Calculated properties

## ordered BeGeAs₁.₅P₀.₅ (C2), calculated at 600 K
r²SCAN results
κL ∥ a (within one 100 nm grain): 8.0 W/mK
b-axis lattice thermal conductivity of a single 100 nm grain: 8.3 W/mK
grain-interior phonon thermal conductivity parallel to c at 100 nm grain size: 8.3 W/mK

## Mg2 S3 Zn1 (Cc), calculated at 600 K
r²SCAN results
κL ∥ a (within one 100 nm grain): 3.9 W/mK
b-axis lattice thermal conductivity of a single 100 nm grain: 3.4 W/mK
grain-interior phonon thermal conductivity parallel to c at 100 nm grain size: 4.0 W/mK

## Bi1 La1 O3 (Pnma), calculated at 600 K
r²SCAN results
κL ∥ a (within one 100 nm grain): 1.6 W/mK
b-axis lattice thermal conductivity of a single 100 nm grain: 1.8 W/mK
grain-interior phonon thermal conductivity parallel to c at 100 nm grain size: 1.7 W/mK

## Mn4 O8 Sr1 (C2/m), calculated at 600 K
r²SCAN+U results
κL ∥ a (within one 100 nm grain): 3.8 W/mK
b-axis lattice thermal conductivity of a single 100 nm grain: 8.3 W/mK
grain-interior phonon thermal conductivity parallel to c at 100 nm grain size: 2.6 W/mK

## Ag1 In1 O8 W2 (P2/c), calculated at 600 K
r²SCAN results
κL ∥ a (within one 100 nm grain): 0.97 W/mK
b-axis lattice thermal conductivity of a single 100 nm grain: 1.2 W/mK
grain-interior phonon thermal conductivity parallel to c at 100 nm grain size: 1.9 W/mK

## Na2ReO3 (P63/mcm), at 600 K
r²SCAN results
κL ∥ a (within one 100 nm grain): 1.5 W/mK
b-axis lattice thermal conductivity of a single 100 nm grain: 1.5 W/mK
grain-interior phonon thermal conductivity parallel to c at 100 nm grain size: 1.3 W/mK

## S2 Sn1 Sr1 (P2₁/c), calculated at 300 K
r²SCAN+rVV10 results
κL ∥ a (within one 100 nm grain): 2.1 W/mK
b-axis lattice thermal conductivity of a single 100 nm grain: 1.2 W/mK
grain-interior phonon thermal conductivity parallel to c at 100 nm grain size: 2.2 W/mK

## O6 Pd3 Sr1 (Cmmm), calculated at 300 K
r²SCAN results
κL ∥ a (within one 100 nm grain): 15 W/mK
b-axis lattice thermal conductivity of a single 100 nm grain: 13 W/mK
grain-interior phonon thermal conductivity parallel to c at 100 nm grain size: 19 W/mK

## Lu1 Na1 P2 S6 (P-1), calculated at 300 K
r²SCAN results
κL ∥ a (within one 100 nm grain): 0.59 W/mK
b-axis lattice thermal conductivity of a single 100 nm grain: 0.60 W/mK
grain-interior phonon thermal conductivity parallel to c at 100 nm grain size: 0.54 W/mK

## Br1 C1 La1 N2 (P2₁/m), calculated at 300 K
r²SCAN results
κL ∥ a (within one 100 nm grain): 3.5 W/mK
b-axis lattice thermal conductivity of a single 100 nm grain: 3.1 W/mK
grain-interior phonon thermal conductivity parallel to c at 100 nm grain size: 2.3 W/mK

## La1 Li2 Na1 P2 (P-3m1), calculated at 600 K
r²SCAN results
κL ∥ a (within one 100 nm grain): 1.4 W/mK
b-axis lattice thermal conductivity of a single 100 nm grain: 1.4 W/mK
grain-interior phonon thermal conductivity parallel to c at 100 nm grain size: 0.76 W/mK

## Na1 Si1 (C2/c), calculated at 300 K
r²SCAN results
κL ∥ a (within one 100 nm grain): 0.69 W/mK
b-axis lattice thermal conductivity of a single 100 nm grain: 0.57 W/mK
grain-interior phonon thermal conductivity parallel to c at 100 nm grain size: 0.67 W/mK

## Ga1 Mn2 O6 Zn1 (P1), calculated at 600 K
r²SCAN+U results
κL ∥ a (within one 100 nm grain): 3.5 W/mK
b-axis lattice thermal conductivity of a single 100 nm grain: 3.6 W/mK
grain-interior phonon thermal conductivity parallel to c at 100 nm grain size: 3.3 W/mK

## Mo1 N3 Sr1 (P1), calculated at 600 K
r²SCAN results
κL ∥ a (within one 100 nm grain): 2.7 W/mK
b-axis lattice thermal conductivity of a single 100 nm grain: 1.8 W/mK
grain-interior phonon thermal conductivity parallel to c at 100 nm grain size: 1.7 W/mK

## Mg1 Mn1 S4 V1 (Imm2), calculated at 600 K
r²SCAN results
remark: metallic, and in good metals electrons carry most of the heat; the lattice part leaves out scattering by electrons, so may be too high
κL ∥ a (within one 100 nm grain): 2.0 W/mK
b-axis lattice thermal conductivity of a single 100 nm grain: 1.9 W/mK
grain-interior phonon thermal conductivity parallel to c at 100 nm grain size: 1.9 W/mK

## scheelite-type ThGeO₄, calculated at 600 K
r²SCAN results
κL ∥ a (within one 100 nm grain): 3.4 W/mK
b-axis lattice thermal conductivity of a single 100 nm grain: 3.4 W/mK
grain-interior phonon thermal conductivity parallel to c at 100 nm grain size: 2.9 W/mK

## Cr3 Se8 Sn2 (C2/m), calculated at 600 K
r²SCAN results
remark: metallic, and in good metals electrons carry most of the heat; the lattice part leaves out scattering by electrons, so may be too high
κL ∥ a (within one 100 nm grain): 0.87 W/mK
b-axis lattice thermal conductivity of a single 100 nm grain: 1.1 W/mK
grain-interior phonon thermal conductivity parallel to c at 100 nm grain size: 0.64 W/mK

## La7 Mo7 O30 (R-3), calculated at 300 K
r²SCAN+U results
κL ∥ a (within one 100 nm grain): 1.4 W/mK
b-axis lattice thermal conductivity of a single 100 nm grain: 1.4 W/mK
grain-interior phonon thermal conductivity parallel to c at 100 nm grain size: 2.0 W/mK

## I1 Li1 O3 (P6₃), calculated at 300 K
r²SCAN results
κL ∥ a (within one 100 nm grain): 1.9 W/mK
b-axis lattice thermal conductivity of a single 100 nm grain: 1.9 W/mK
grain-interior phonon thermal conductivity parallel to c at 100 nm grain size: 2.0 W/mK

## Cu2InAlS4 (I-42m), at 300 K
r²SCAN results
κL ∥ a (within one 100 nm grain): 2.8 W/mK
b-axis lattice thermal conductivity of a single 100 nm grain: 2.8 W/mK
grain-interior phonon thermal conductivity parallel to c at 100 nm grain size: 2.2 W/mK

## B2 O6 S1 (Ibam), calculated at 600 K
r²SCAN results
κL ∥ a (within one 100 nm grain): 4.1 W/mK
b-axis lattice thermal conductivity of a single 100 nm grain: 3.6 W/mK
grain-interior phonon thermal conductivity parallel to c at 100 nm grain size: 5.0 W/mK

## Ba1 I1 N1 Sr1 (R-3m), calculated at 300 K
r²SCAN+rVV10 results
κL ∥ a (within one 100 nm grain): 2.0 W/mK
b-axis lattice thermal conductivity of a single 100 nm grain: 2.0 W/mK
grain-interior phonon thermal conductivity parallel to c at 100 nm grain size: 1.3 W/mK

## B1 Rb1 S3 (P2₁/c), calculated at 600 K
r²SCAN results
κL ∥ a (within one 100 nm grain): 0.34 W/mK
b-axis lattice thermal conductivity of a single 100 nm grain: 0.32 W/mK
grain-interior phonon thermal conductivity parallel to c at 100 nm grain size: 1.1 W/mK

## Ca1 Mg1 O4 Sn1 (Imma), calculated at 600 K
r²SCAN results
κL ∥ a (within one 100 nm grain): 2.7 W/mK
b-axis lattice thermal conductivity of a single 100 nm grain: 4.3 W/mK
grain-interior phonon thermal conductivity parallel to c at 100 nm grain size: 2.8 W/mK